monoclinic Fe5Ni6Si (#12) by MACE-MPA-0 (machine-learned potential) → volume of the conventional unit cell 270.9 Å³, number of formula units Z 2
monoclinic W2MoReTe8 (#6) by rev-vdW-DF2 → volume of the conventional unit cell (Z = 1) 321.5 Å³
B2 TiOs (#221) by r2SCAN meta-GGA → volume of the conventional unit cell (2 atoms) 29.24 Å³
orthorhombic Ag2Al3 (#71) by r2SCAN meta-GGA → volume of the conventional unit cell (Z = 2) 163.5 Å³
monoclinic silicon dioxide (SiO2) (#14) by PET-OMat-S (machine-learned potential) → volume of the conventional unit cell 145.1 Å³, number of formula units Z 4
rhombohedral ScGaO3 (#155) by DFT (PBE) → volume of the conventional unit cell (hexagonal axes) 331.8 Å³, number of formula units Z 6, volume per atom 11.06 Å³
monoclinic YSc2Pt6Pd3 (#12) by r2SCAN meta-GGA → volume of the conventional unit cell 389.2 Å³, number of formula units Z 2
Rb4TlSbCl12 (P4/mmm) by r2SCAN+rVV10 → volume of the conventional unit cell (Z = 1) 512.1 Å³, volume per atom 28.45 Å³
orthorhombic zirconium nitride fluoride (ZrNF) (#62) by r2SCAN+D4 → volume of the conventional unit cell (12 atoms) 143.6 Å³
β-LiAl (Fd-3m) by r2SCANh → volume of the conventional unit cell 253.9 Å³, number of formula units Z 8, volume per atom 15.87 Å³
tetragonal Cu5Be2Si2BS10 (#82) by r2SCAN meta-GGA → volume of the conventional unit cell 1283 Å³, number of formula units Z 4, volume per atom 16.04 Å³
Y3ZrRh4 (P4/mmm) by PET-OMAD-S (machine-learned potential) → volume of the conventional unit cell (Z = 1) 150.5 Å³, volume per atom 18.81 Å³